Calculated properties

## Ag<sub>2</sub>CuP<sub>4</sub>O<sub>12</sub>(001) in C2/c, terminated by O over O and P
r2SCAN results
sphere-integrated magnetic moment of the topmost copper atoms: 0.72 Bohr magnetons

## rocksalt MnO(110), terminated by MnO over MnO
r2SCAN+U results
sphere-integrated magnetic moment of the topmost manganese atoms: 4.08 Bohr magnetons

## Fe<sub>4</sub>Ir(100) in I4/m, terminated by Fe over Fe and Ir
r2SCAN results
sphere-integrated magnetic moment of the topmost iron atoms: 3.13 Bohr magnetons
sphere-integrated magnetic moment of the topmost iridium atoms: 0.78 Bohr magnetons

## ZrFe<sub>5</sub>P<sub>3</sub>(001) in Pnma, terminated by P over Fe and Fe
r2SCAN results
sphere-integrated magnetic moment of the topmost iron atoms: 2.44 Bohr magnetons

## MnCoB3 in Cmcm, (131) surface, ending in CoB3 over Mn
r2SCAN results
sphere-integrated magnetic moment of the topmost cobalt atoms: 0.95 Bohr magnetons
sphere-integrated magnetic moment of the topmost manganese atoms: 2.92 Bohr magnetons

## Mn<sub>2</sub>CoSn<sub>3</sub>(110) in Cmmm, terminated by a half-occupied layer of MnSn over Sn
r2SCAN results
sphere-integrated magnetic moment of the topmost manganese atoms: 3.79 Bohr magnetons
sphere-integrated magnetic moment of the topmost cobalt atoms: 1.58 Bohr magnetons

## V<sub>2</sub>FePt<sub>3</sub>(131) in Cmmm, terminated by V<sub>2</sub>FePt<sub>3</sub> over V<sub>2</sub>FePt<sub>3</sub>
r2SCAN results
sphere-integrated magnetic moment of the topmost vanadium atoms: 2.02 Bohr magnetons
sphere-integrated magnetic moment of the topmost iron atoms: 3.21 Bohr magnetons

## Ca<sub>5</sub>FeSi<sub>6</sub>O<sub>18</sub>(001) in P-1, terminated by Si over 2 O
r2SCAN+U results
sphere-integrated magnetic moment of the topmost iron atoms: 3.44 Bohr magnetons

## FeSnRuO6 in P42nm, (110) surface, ending in 3 O over Fe2Sn2Ru2O6
r2SCAN results
sphere-integrated magnetic moment of the topmost ruthenium atoms: 1.17 Bohr magnetons

## hcp Co in P63/mmc, (10-10) surface, ending in Co over Co
r2SCAN results
sphere-integrated magnetic moment of the topmost cobalt atoms: 2.05 Bohr magnetons

## CaMn2As2 in P-3m1, (11-21) surface, ending in Mn over As
r2SCAN results
sphere-integrated magnetic moment of the topmost manganese atoms: 4.14 Bohr magnetons

## BaMnS<sub>2</sub>(130) in Cmcm, terminated by Mn over BaS
r2SCAN+rVV10 results
sphere-integrated magnetic moment of the topmost manganese atoms: 3.88 Bohr magnetons

## C15b Laves phase CaMgNi<sub>4</sub>(110), terminated by a half-occupied layer of Ni over CaMgNi<sub>2</sub>
r2SCAN results
sphere-integrated magnetic moment of the topmost nickel atoms: 0.52 Bohr magnetons

## AlMnO₆Te (010) surface in C2/c, Al termination above 2 O and TeO₂
r2SCAN+U results
sphere-integrated magnetic moment of the topmost manganese atoms: 3.32 Bohr magnetons

## Zn<sub>4</sub>CoO<sub>5</sub>(11-20) in P3m1, terminated by Zn<sub>4</sub>CoO<sub>5</sub> over Zn<sub>4</sub>CoO<sub>5</sub>, pattern: 1 of 2 that end so
r2SCAN+U results
sphere-integrated magnetic moment of the topmost cobalt atoms: 2.38 Bohr magnetons

## Na3VF6 in P21/c, (10-1) surface, ending in F over F
r2SCAN+U results
sphere-integrated magnetic moment of the topmost vanadium atoms: 1.48 Bohr magnetons

## CuCrSe2 in R3m, (11-20) surface, ending in CuCrSe2 over CuCrSe2
r2SCAN results
sphere-integrated magnetic moment of the topmost chromium atoms: 3.04 Bohr magnetons

## Li<sub>2</sub>CuO<sub>2</sub>(103) in Immm, terminated by Li over O
r2SCAN results
sphere-integrated magnetic moment of the topmost copper atoms: 0.54 Bohr magnetons

## Ti<sub>2</sub>Co<sub>3</sub>Ga(10-10) in P-3m1, terminated by TiCo<sub>2</sub>Ga over Ti<sub>2</sub>Co<sub>2</sub>
r2SCAN results
sphere-integrated magnetic moment of the topmost cobalt atoms: 1.43 Bohr magnetons
sphere-integrated magnetic moment of the topmost titanium atoms: 0.46 Bohr magnetons

## Fe<sub>5</sub>CoGe<sub>6</sub>(100) in P2/m, terminated by 0.5 Ge (out of FeGe<sub>3</sub>) over a half-occupied layer of FeCo, FeGe<sub>2.5</sub> (out of FeGe<sub>3</sub>) and 2 Fe
r2SCAN results
sphere-integrated magnetic moment of the topmost iron atoms: 2.47 Bohr magnetons
sphere-integrated magnetic moment of the topmost cobalt atoms: 1.12 Bohr magnetons

## CaFeGe2O6 in C2/c, (010) surface, ending in 2 O over Ca
r2SCAN+U results
sphere-integrated magnetic moment of the topmost iron atoms: 3.30 Bohr magnetons

## Fe<sub>2</sub>B(010) in Fddd, terminated by Fe over Fe<sub>2</sub>B<sub>2</sub>
r2SCAN results
sphere-integrated magnetic moment of the topmost iron atoms: 2.92 Bohr magnetons

## CuSe<sub>2</sub>O<sub>5</sub>(310) in C2/c, terminated by Se (out of SeO<sub>2</sub>) over 3 O, 2 O (out of SeO<sub>2</sub>) and Cu<sub>2</sub>Se<sub>2</sub>
r2SCAN+rVV10 results
sphere-integrated magnetic moment of the topmost copper atoms: 0.63 Bohr magnetons

## VAu2 in Immm, (001) surface, ending in Au over V
r2SCAN results
sphere-integrated magnetic moment of the topmost vanadium atoms: 2.42 Bohr magnetons